Calculated properties

Crystal & Symmetry & System & Functional & Remark & Result \\
\hline
orthorhombic Ho$_6$Co$_2$Al(101) slab & Immm, no. 71 & outermost layer half a layer of Al, subsurface Co & r2SCAN meta-GGA & 4f moments left out & local moment on the cobalt atoms nearest the surface 1.03 Bohr magnetons \\
anti-K2NiF4-type Ca$_4$As$_2$O(001) slab & - & outermost layer Ca, subsurface As & r2SCAN meta-GGA & - & filled surface-state position with respect to the VB maximum 0.17 eV; isotropic part of the surface stress tensor (positive for tension) 1.0 N/m \\
I41md NbAs(001) on I4/mmm NbPd3(001) & - & - & r²SCAN+rVV10 & - & smallest cross-interface atomic separation 2.51 Å \\
Ni2PdTiO6 & R3 & - & r²SCAN+U & - & Ni-projected mean phonon frequency 225 cm-1; Pd-projected mean phonon frequency 263 cm-1; Ti-projected mean phonon frequency 284 cm-1; O-projected mean phonon frequency 449 cm-1 \\
CoBPO4(OH)2 & P3121 & - & r²SCAN+U & - & average volume per atom 9.3 A^3/atom \\
hexagonal ScInCO & P6$_3$mc, no. 186 & - & r2SCAN meta-GGA & - & average electron effective mass 0.33 m0 \\
Y2Te4O11 & C2/c & - & r²SCAN shifted to the HSE06 gap & - & n at 589 nm along the indicatrix axis 46° from the crystallographic c axis 2.00; real part of the refractive index for E ∥ b at 589 nm 2.14; refractive index at 589 nm in a direction 30° from the a axis 2.26 \\
tetragonal RbInTe$_2$(211) slab & I4/mcm, no. 140 & - & r²SCAN+rVV10 & - & surface formation energy 0.35 J/m^2 \\
monoclinic Zr$_2$IrGe & P2$_1$/m, no. 11 & - & r2SCAN meta-GGA & - & lightness in the CIE L*a*b* color space 75; a* (CIELAB colour) 1; b* (CIELAB color) 3; CIELAB chroma C* 3 \\
monoclinic RbCuTeBr$_6$ & C2, no. 5 & - & r²SCAN+rVV10 & - & average volume per atom 34.4 A^3/atom \\
BaSrMg2 & Cm & - & r2SCAN meta-GGA & - & C$_{abs}$/V of a small sphere in water (400–700 nm) 33 μm²/μm³; C$_{abs}$/V of a small sphere in water (700–1350 nm) 6.6 μm²/μm³ \\
monoclinic Cs$_6$Br$_2$Cl$_3$F & C2/m, no. 12 & - & r²SCAN+rVV10 shifted to the HSE06 gap & - & long-wavelength refractive index 1.60; high-frequency dielectric constant 2.54; index of refraction at 589 nm 1.61; Δn(λ → ∞) 0.005; optical anisotropy Δn (589 nm) 0.005; Abbe no. 45 \\
monoclinic Ag$_2$SiSe$_3$ & Cc, no. 9 & - & r²SCAN and r²SCAN+rVV10 & - & high-frequency dielectric constant 7.69; ionic contribution to the dielectric constant 2.83; n 2.77; birefringence Δn 0.288; R (below E$_g$) 0.221; clamped-ion polarisability 22.8 Å³ per formula unit \\
tetragonal BaSr$_2$Ti$_2$O$_7$ & I4/mmm, no. 139 & p-type conduction & r²SCAN + spin-orbit coupling & - & Seebeck coefficient (1e+18 cm⁻³ doping, 300 K) 617 μV K⁻¹; Seebeck coefficient (1e+19 cm⁻³ doping, 300 K) 420 μV K⁻¹; Seebeck coefficient (1e+20 cm⁻³ doping, 300 K) 232 μV K⁻¹; Seebeck coefficient (1e+21 cm⁻³ doping, 300 K) 112 μV K⁻¹ \\
orthorhombic Ta$_6$NiRu$_5$ & Immm, no. 71 & - & r2SCAN meta-GGA & - & Re(ε) at 633 nm 4.6; ε$_2$ at 633 nm 24 \\
ZnO & - & interstitial carbon diffusion, wurtzite, charge state +2 & RPA+ on r²SCAN's orbitals & this method missed its lab check & diffusion barrier in the (0 0 1) plane 1.00 eV \\